{"compound": "orthorhombic Cd4Te3Se", "space_group": "Pmm2, No. 25", "method": "r2SCANh", "computed band gap [eV]": 1.48}
{"compound": "monoclinic YbNbO4", "space_group": "C2/c, No. 15", "method": "DFT-r2SCAN", "field gradient Vzz (Nb) [×10²¹ V/m²]": -9.19, "field gradient's asymmetry (Nb)": 0.57, "quadrupole coupling size (Nb) [MHz]": 71.1, "highest NQR line (Nb) [MHz]": 11.5}
{"compound": "tetragonal GdYCu2O2S2", "space_group": "P4mm, No. 99", "method": "DFT-r2SCAN", "volume [Å³/atom]": 15.3}
{"compound": "hexagonal Ba3N", "space_group": "P6_3/mcm, No. 193", "system": "(10-10) surface, terminated by Ba over BaN", "method": "r2SCAN+rVV10", "tensile surface stress averaged over directions [N/m]": 0.2}
{"compound": "tetragonal Sc2Ni4AlGe3", "space_group": "P-4m2, No. 115", "method": "DFT-r2SCAN", "plasma frequency [eV]": 4.35, "rms Fermi velocity [×10⁵ m/s]": 4.61, "resistivity times mean free path [×10⁻¹⁶ Ω m²]": 12.6, "lowest plasma frequency [eV]": 3.91, "highest plasma frequency [eV]": 4.56, "resistivity times mean free path along best axis [×10⁻¹⁶ Ω m²]": 11.2}
{"compound": "hexagonal Ti3Ni2RhGa3", "space_group": "P-62m, No. 189", "method": "DFT-r2SCAN", "mean Bader charge (Ti) [e]": 1.35, "mean Bader charge (Ni) [e]": -1.07, "mean Bader charge (Rh) [e]": -1.13, "mean Bader charge (Ga) [e]": -0.26}
{"compound": "AgAl3P2Te2", "space_group": "P-4m2", "method": "DFT-r2SCAN", "volume [Å³/atom]": 25.2}
{"compound": "orthorhombic LiCaVO4", "space_group": "Cmcm, No. 63", "method": "DFT-r2SCAN", "mean electron effective mass [m_e]": 3.50}
{"compound": "LiNdSn2O6", "space_group": "Pmc21", "method": "DFT-r2SCAN", "formation energy [eV/atom]": -2.38}
{"compound": "monoclinic C12H20N2O", "space_group": "P2_1, No. 4", "method": "r2SCAN + spin-orbit coupling", "valence spin splitting [meV]": 0.00, "conduction spin splitting [meV]": 0.00}
{"compound": "orthorhombic ZrCoZn2", "space_group": "Pmmn, No. 59", "method": "DFT-r2SCAN", "quadrupole coupling size (Co) [MHz]": 37.4, "highest NQR line (Co) [MHz]": 7.19, "field gradient Vzz (Zn) [×10²¹ V/m²]": 5.64, "field gradient's asymmetry (Zn)": 0.12, "quadrupole coupling size (Zn) [MHz]": 16.6, "highest NQR line (Zn) [MHz]": 4.98}
{"compound": "orthorhombic V5Ru", "space_group": "Cmmm, No. 65", "system": "+0.75% (100) biaxial strain", "method": "optB88-vdW", "density of states within about 0.2 eV of the Fermi level [states/eV per atom]": 0.970}
{"compound": "hexagonal Nb6FeAs2", "space_group": "P-62m, No. 189", "system": "(10-10) surface, film thickness 18.3 Å", "method": "DFT-HSE06", "density of states within about 0.2 eV of the Fermi level [states/eV per atom]": 0.496}
{"compound": "gamma-TiAl", "method": "rev-vdW-DF2", "elastic constant C33 [GPa]": 173, "elastic constant C44 [GPa]": 114, "elastic constant C66 [GPa]": 40.9}
{"compound": "monoclinic Ge2SiSb3", "space_group": "C2/m, No. 12", "system": "temperature: 300, mass of: Sb, mass: 74.9", "method": "Boltzmann equation in r2SCAN+D4, with Sb's mass set to 74.9", "mean lattice thermal conductivity at 300 K by the Boltzmann equation in r2SCAN, with one element's mass changed [W/(m K)]": 10.39, "lattice thermal conductivity in its best direction at 300 K by the Boltzmann equation in r2SCAN, with one element's mass changed [W/(m K)]": 19.41, "lattice thermal conductivity in its worst direction at 300 K by the Boltzmann equation in r2SCAN, with one element's mass changed [W/(m K)]": 2.35, "ratio of the best direction's lattice thermal conductivity to the worst's at 300 K by the Boltzmann equation in r2SCAN, with one element's mass changed": 8.28, "mean lattice thermal conductivity with one isotope of each element at 300 K by the Boltzmann equation in r2SCAN, with one element's mass changed [W/(m K)]": 10.80, "mean width of the phonons, as a share of their frequency, at 300 K by the Boltzmann equation in r2SCAN, with one element's mass changed [%]": 0.60}
{"compound": "tetragonal Pt5CdP", "space_group": "P4/mmm, No. 123", "method": "DFT-r2SCAN", "interband ε2 (3 eV)": 13, "interband ε2 (5 eV)": 6.7}
{"compound": "rhombohedral ScNbFeAl3", "space_group": "R-3m, No. 166", "method": "DFT-r2SCAN", "formation energy [eV/atom]": -0.41}
{"compound": "tetragonal CaFeCoAs2", "space_group": "I-4m2, No. 119", "method": "r2SCAN + spin-orbit coupling", "orbital moments (spins along [1 −1 0], Co) [μB]": 0.086, "orbital moments (spins along c, Co) [μB]": 0.067}
{"compound": "CaAg2O4", "space_group": "I41/a", "system": "O vacancy, in equilibrium with the phases into which the crystal would decompose", "method": "r2SCAN with HSE06 band edges", "formation energy with Fermi level at valence band top (charge +2) [eV]": -0.80, "formation energy with Fermi level at valence band top (charge +1) [eV]": -0.08, "formation energy with Fermi level at valence band top (charge 0) [eV]": 1.21, "formation energy with Fermi level at valence band top (charge -1) [eV]": 3.49, "formation energy with Fermi level at valence band top (charge -2) [eV]": 6.71}
{"compound": "monoclinic C8H8BF2LiN2O4", "space_group": "P2_1/m, No. 11", "system": "(100) surface, terminated by F (out of C2F) over B, O2F, 2 C, 2 H, 2 O, 2 H, 2 H, 2 C, Li, 2 C (out of C2F) and C2H2", "method": "r2SCAN+rVV10", "surface energy [J/m2]": 0.20}
{"compound": "tetragonal Hf4MnRu5", "space_group": "P4/mmm, No. 123", "method": "DFT-r2SCAN", "bulk modulus [GPa]": 201}
{"compound": "monoclinic GeAsP", "space_group": "C2, No. 5", "method": "r2SCAN and r2SCAN+rVV10", "highest polar longitudinal frequency [cm-1]": 384}
{"compound": "Ba2Si", "space_group": "P-62m", "method": "DFT-r2SCAN", "interband ε2 (0.5 eV)": 6.7, "interband ε2 (0.75 eV)": 6.0, "interband ε2 (1 eV)": 13, "interband ε2 (1.25 eV)": 15, "interband ε2 (1.5 eV)": 18, "interband ε2 (2 eV)": 17}
{"compound": "monoclinic Pd8PtZn2", "space_group": "C2/m, No. 12", "method": "DFT-r2SCAN", "permittivity at 633 nm (ε1)": -13, "permittivity at 633 nm (ε2)": 22}